Computed values

hexagonal Hf<sub>6</sub>SnSb<sub>2</sub> (P-62m) was studied in DFT-r2SCAN, where its plasma frequency equals 1.59 eV, its RMS Fermi velocity equals 2.74 ×10⁵ m/s, its figure of merit ρ<sub>0λ</sub> equals 58.9 ×10⁻¹⁶ Ω m², its ω<sub>p</sub>,min equals 1.57 eV, its maximum plasma frequency equals 1.65 eV and its ρ × λ (best axis) equals 57.7 ×10⁻¹⁶ Ω m².

orthorhombic Y<sub>4</sub>CuTe<sub>3</sub> (Cmmm) (temperature: 300, mass of: Cu, mass: 300.0) was studied in Boltzmann equation in the hybrid HSE06, with Cu's mass set to 300 (remark: without scattering by electrons; metallic, and in good metals electrons carry most of the heat; the lattice part leaves out scattering by electrons, so may be too high), where its HSE06 phonon thermal conductivity in the b direction at room temperature from Boltzmann transport theory with one element's mass artificially altered equals 5.33 W m⁻¹ K⁻¹ and its κ<sub>lat</sub>,c (300 K, BTE, HSE06, mass substitution on one element) equals 6.45 W m⁻¹ K⁻¹.

Within DFT-r2SCAN, monoclinic ordered InP<sub>0.6</sub>As<sub>0.2</sub>Sb<sub>0.2</sub> (Cm) (+2.25% (001) biaxial strain, out-of-plane dimension fixed) is found to have a ΔE vs. the undeformed cell of 11.68 meV atom⁻¹ and an average in-plane stress (tensile positive) of 2.824 GPa.

hexagonal boron nitride (uniaxial strain ε = +1% along [11-20]) was studied in GFN1-xTB (tight binding), where its lowest zone-center optical phonon frequency (negative if imaginary) equals 11.53 cm⁻¹.